First-principles data

Ga2Au4AgLa in R-3m, no. 166 was studied in r2SCAN, where its product of resistivity and electron mean free path along the least favourable axis equals 43.6 ×10⁻¹⁶ Ω m².
Within r2SCAN with HSE06 band edges, Re3Be in contact with a-SiO2 (remark: a learned potential made the glass; doubtful) is found to have an E_F − E_v at the interface of 5.09 eV.
Within r2SCAN+D3(BJ)-ATM, Al5C3N in P63mc, no. 186 (+1% uniaxial strain along [11-20], other dimensions held) is found to have an average ε_∞ of 6.511 and an isotropically averaged refractive index n(λ → ∞) of 2.552.
Within PBEsol, Ta2HfMoP4 in Pmm2 is found to have a lowest q = 0 optical phonon frequency ν_opt (minus sign if imaginary) of 98.66 cm-1.
Within r2SCAN, Zn3PtMg in P21/m, no. 11 is found to have a Fermi-level density of states g(E_F) in the presence of SOC of 0.22 per eV per atom and a cohesive energy including spin-orbit coupling of 2.63 eV/atom.
Within r2SCAN, CrMnIrAl in F-43m is found to have an interband ε_2 at 0.5 eV of 9.4, an interband ε_2 at 0.75 eV of 16, an interband ε_2 at 1 eV of 17, an interband ε_2 at 1.25 eV of 14, an interband ε_2 at 1.5 eV of 16 and an interband ε_2 at 2 eV of 24.
NiPtFe2N in P4/mmm, no. 123 was studied in r2SCAN, where its net spin moment equals 1.32 μB per atom.
Within HSE06, CoCaC2 in Cc, no. 9 is found to have a calculated E_g^dir of 0.90 eV.